Simulation summary

Crystal & Space group & Method & Result \\
\hline
LiPt & P-6m2, no. 187 & GGA-PBEsol & cell volume V 26.89 Å³; number of atoms in the cell 2 \\
Tc2NiBe3 & P63/mmc, no. 194 & r2SCAN meta-GGA & cell volume V (Z = 2) 120.6 Å³; volume per atom 10.05 Å³ \\
Cs4Sn2BrCl3I4 & C2/m, no. 12 & r2SCAN meta-GGA & unit cell volume 1230 Å³; number of atoms in the cell 28 \\
K2CrTcO6 & Fm-3m, no. 225 & r2SCAN+U & unit cell volume (Z = 4) 459.2 Å³ \\
YScFe4 & F-43m, no. 216 & r2SCAN meta-GGA & volume of the unit cell (Z = 4) 374.9 Å³; volume per atom 15.62 Å³ \\
Mg3HgZn2O6 & P3m1, no. 156 & MACE-MPA-0 (machine-learned potential) & unit cell volume 157.1 Å³; number of formula units Z 1; volume per atom 13.09 Å³ \\
Ca3Ag2Cu & Cmmm, no. 65 & DFT-LDA & unit-cell volume 263.7 Å³; number of formula units Z 2; volume per atom 21.97 Å³ \\
GdPdSn2 & P4/nmm, no. 129 & PET-OMat-S (machine-learned potential) & conventional cell volume (8 atoms) 190.1 Å³; volume per atom 23.76 Å³ \\
AlGaGe4Sb2 & I-4, no. 82 & GGA-PBEsol & volume of the conventional unit cell 417.3 Å³; number of formula units Z 2 \\
K2SO4 & Pnma & SCAN & cell volume V 422.2 Å³; number of formula units Z 4 \\
lead telluride & I4/mmm, no. 139 & rVV10 & cell volume 298.0 Å³; number of formula units Z 4 \\
Ru2B3C & Fmm2 & MACE-MPA-0 (machine-learned potential) & unit cell volume 419.6 Å³; number of formula units Z 8 \\
quartz-type gallium arsenate & - & MACE-MPA-0 (machine-learned potential) & conventional cell volume 272.6 Å³; number of atoms in the cell 18 \\
PbTiO2S & Amm2, no. 38 & DFT-LDA & unit cell volume 151.1 Å³; number of atoms in the cell 10 \\
ZrNi5Al4 & P4/mmm, no. 123 & r2SCAN meta-GGA & cell volume V (10 atoms) 125.7 Å³; volume per atom 12.57 Å³ \\
SrAuMnAs2 & I-4m2 & SevenNet-0 (machine-learned potential) & cell volume 224.7 Å³; number of formula units Z 2 \\
SnCd4Se4Te & R3m, no. 160 & GGA-PBEsol & unit cell volume (hexagonal axes) 718.0 Å³; number of formula units Z 3 \\
NiCu6 & Fmmm, no. 69 & GGA-PBEsol & unit-cell volume (Z = 4) 314.5 Å³ \\
zinc-blende ZnTe & - & RPBE & cell volume V (Z = 4) 244.3 Å³; volume per atom 30.54 Å³ \\
W3Mo & Fm-3m, no. 225 & r2SCAN meta-GGA & unit cell volume (16 atoms) 253.4 Å³; volume per atom 15.84 Å³ \\
PtSbTe & P213 & GGA-PBE & cell volume (12 atoms) 292.9 Å³ \\
L12 AlFe3 & Pm-3m & MACE-MPA-0 (machine-learned potential) & unit cell volume 47.39 Å³; number of atoms in the cell 4 \\
Na2CaMgAs2 & P-4m2 & HISS & unit-cell volume 157.8 Å³; number of atoms in the cell 6; volume per atom 26.30 Å³ \\
In3GaP4 & P-43m, no. 215 & r2SCAN meta-GGA & unit cell volume 194.3 Å³; number of formula units Z 1 \\